At the r2SCAN level, ordered Cd0.25Zn0.75S in Amm2 shows a lowest optical phonon frequency at Γ (imaginary shown as negative) of 50.99 1/cm, a relative permittivity εr (electronic contribution, averaged over directions) of 5.473 and a zero-frequency electronic refractive index (directional average) of 2.339.